{"formula": "rhombohedral Ca3Ni6SiB2", "sg": "R-3m", "case": "(0001) surface plane", "xc": "r2SCAN meta-GGA", "ΔE_ads of undissociated H2S at the r²SCAN level [eV]": -0.60}